DFT results

orthorhombic Ba2TaN3 (Cmce) / r²SCAN shifted to the HSE06 gap / refractive index at 589 nm for light polarized along a 2.45 / refractive index along the b axis at 589 nm 2.54 / n (E ∥ c, λ = 589 nm) 2.55
tetragonal K2GeBr2Cl2 (I4/mmm) / r²SCAN+rVV10 shifted to the HSE06 gap / no(589 nm) 2.57 / n (E ∥ c, λ = 589 nm) 2.04
tetragonal BaIr4In2Ge4 (I-42m) / r²SCAN shifted to the HSE06 gap / no(589 nm) 4.87 / n (E ∥ c, λ = 589 nm) 4.70
monoclinic Ba4PSe2Cl (P2/m) / r²SCAN+rVV10 shifted to the HSE06 gap / refractive index at 589 nm at 54° to the c axis 2.40 / refractive index along the b axis at 589 nm 2.42 / refractive index for 589 nm light polarised at an angle of 35° to the a-axis 2.64
monoclinic Zn3Fe8GaO16 (Pm) / r²SCAN+U shifted to the HSE06 gap / refractive index at 589 nm nearly parallel to a* 2.21 / refractive index along the b axis at 589 nm 2.36 / refractive index at 589 nm at 3° to the c axis 2.37
orthorhombic SrScO(BO3) (Pnma) / r²SCAN shifted to the HSE06 gap / refractive index at 589 nm for light polarized along a 1.81 / refractive index along the b axis at 589 nm 1.79 / n (E ∥ c, λ = 589 nm) 1.78
monoclinic C6H10N8S2 (C2/c) / r²SCAN+rVV10 shifted to the HSE06 gap / refractive index at 589 nm at 36° to the c axis 1.58 / refractive index for 589 nm light polarised at an angle of 38° to the a-axis 1.89 / refractive index at 589 nm for light polarized at 5° to b 1.90
orthorhombic Rb2CoTiS4 (Fddd) / r²SCAN+rVV10 shifted to the HSE06 gap / refractive index at 589 nm for light polarized along a 2.44 / refractive index along the b axis at 589 nm 2.06 / n (E ∥ c, λ = 589 nm) 2.02
C8H12N6O4 (P21/c) / r²SCAN+rVV10 shifted to the HSE06 gap / refractive index at 589 nm at 16° to the c axis 1.47 / refractive index for 589 nm light polarised at an angle of 36° to the a-axis 1.71 / refractive index along the b axis at 589 nm 1.71
rhombohedral Tl2Ti(IO3)6 (R-3) / r²SCAN shifted to the HSE06 gap / no(589 nm) 2.18 / n (E ∥ c, λ = 589 nm) 2.24
orthorhombic Na2Pb2InBr7 (Imm2) / r²SCAN+rVV10 shifted to the HSE06 gap / refractive index at 589 nm for light polarized along a 2.30 / refractive index along the b axis at 589 nm 2.16 / n (E ∥ c, λ = 589 nm) 2.32
Ba6Bi2AsN (P21/c) / r²SCAN+rVV10 shifted to the HSE06 gap / refractive index n for 589 nm light polarised almost normal to the a–b plane 3.81 / refractive index for 589 nm light polarised at an angle of 5° to the a-axis 3.86 / refractive index along the b axis at 589 nm 4.01
orthorhombic (H3O)2H2P2O6 (Pccn) / r²SCAN+rVV10 shifted to the HSE06 gap / refractive index at 589 nm for light polarized along a 1.56 / refractive index along the b axis at 589 nm 1.57 / n (E ∥ c, λ = 589 nm) 1.56
tetragonal LiCoRhF6 (P4_2nm) / r²SCAN+U shifted to the HSE06 gap / no(589 nm) 1.67 / n (E ∥ c, λ = 589 nm) 1.72
orthorhombic Sr2LaNbN4 (Pmn2_1) / r²SCAN shifted to the HSE06 gap / refractive index at 589 nm for light polarized along a 2.55 / refractive index along the b axis at 589 nm 2.46 / n (E ∥ c, λ = 589 nm) 2.46
triclinic Gd3UO7 (P-1) / r²SCAN+U shifted to the HSE06 gap / refractive index n for 589 nm light polarised almost normal to the a–b plane 2.04 / refractive index at 589 nm for light polarized at 27° to b 2.09 / refractive index for 589 nm light polarised at an angle of 18° to the a-axis 2.13
monoclinic C5H13NO7 (P2_1) / r²SCAN+rVV10 shifted to the HSE06 gap / refractive index along the b axis at 589 nm 1.55 / refractive index at 589 nm at 20° to the c axis 1.56 / refractive index for 589 nm light polarised at an angle of 14° to the a-axis 1.57
orthorhombic BeHCl (Cmc2_1) / r²SCAN+rVV10 shifted to the HSE06 gap / refractive index at 589 nm for light polarized along a 1.78 / refractive index along the b axis at 589 nm 1.72 / n (E ∥ c, λ = 589 nm) 1.71
orthorhombic Na2InCrF8 (Cmmm) / r²SCAN+U shifted to the HSE06 gap / refractive index at 589 nm for light polarized along a 1.47 / refractive index along the b axis at 589 nm 1.42 / n (E ∥ c, λ = 589 nm) 1.47
triclinic CuTeF6 (P-1) / r²SCAN shifted to the HSE06 gap / refractive index at 589 nm normal to the ac plane 1.69 / refractive index for 589 nm light polarised at an angle of 33° to the a-axis 1.94 / refractive index at 589 nm at 33° to the c axis 2.02
orthorhombic SrCa2PdO5 (Immm) / r²SCAN shifted to the HSE06 gap / refractive index at 589 nm for light polarized along a 2.73 / refractive index along the b axis at 589 nm 2.22 / n (E ∥ c, λ = 589 nm) 2.48
Rb3Sb2Br9 (P21/c) / r²SCAN+rVV10 shifted to the HSE06 gap / refractive index along the b axis at 589 nm 2.27 / refractive index for 589 nm light polarised at an angle of 56° to the a-axis 2.28 / refractive index at 589 nm at 21° to the c axis 2.32
monoclinic Ba5Bi2O9(O2) (C2) / r²SCAN shifted to the HSE06 gap / refractive index along the b axis at 589 nm 2.01 / refractive index for 589 nm light polarised at an angle of 8° to the a-axis 2.03 / refractive index n for 589 nm light polarised almost normal to the a–b plane 2.06
triclinic C12H14N4O5 (P-1) / r²SCAN+rVV10 shifted to the HSE06 gap / refractive index at 589 nm for light polarized along a 1.53 / refractive index at 589 nm for light polarized at 47° to b 1.88 / refractive index at 589 nm at 37° to the c axis 2.10
triclinic C10H19NO6 (P1) / r²SCAN+rVV10 shifted to the HSE06 gap / refractive index for 589 nm light polarised at an angle of 40° to the a-axis 1.60 / refractive index at 589 nm at 8° to the c axis 1.61 / refractive index at 589 nm for light polarized at 24° to b 1.63
trigonal Sc3SI4Br3 (P3m1) / r²SCAN+rVV10 shifted to the HSE06 gap / no(589 nm) 2.37 / n (E ∥ c, λ = 589 nm) 2.23
tetragonal copper(II) hexafluorozirconate (I4/mmm) / r²SCAN shifted to the HSE06 gap / no(589 nm) 1.43 / n (E ∥ c, λ = 589 nm) 1.41
trigonal Ga2Al4O9 (P-3c1) / r²SCAN shifted to the HSE06 gap / no(589 nm) 1.80 / n (E ∥ c, λ = 589 nm) 1.78
monoclinic K2Tb2ZrS6 (C2/m) / r²SCAN+rVV10 shifted to the HSE06 gap / index of refraction at 589 nm for light polarized perpendicular to the ab-plane 2.24 / refractive index at 589 nm for light polarized along a 2.48 / refractive index along the b axis at 589 nm 2.49
rhombohedral tristrontium tellurate (R-3) / r²SCAN shifted to the HSE06 gap / no(589 nm) 1.79 / n (E ∥ c, λ = 589 nm) 1.78
monoclinic praseodymium(III) phosphate (P2_1/c) / r²SCAN shifted to the HSE06 gap / refractive index along the b axis at 589 nm 1.78 / refractive index n for 589 nm light polarised almost normal to the a–b plane 1.78 / refractive index for 589 nm light polarised at an angle of 4° to the a-axis 1.83
triclinic BiZrO4 (P-1) / r²SCAN shifted to the HSE06 gap / refractive index at 589 nm at 21° to the c axis 2.37 / refractive index at 589 nm for light polarized at 37° to b 2.44 / refractive index for 589 nm light polarised at an angle of 35° to the a-axis 2.49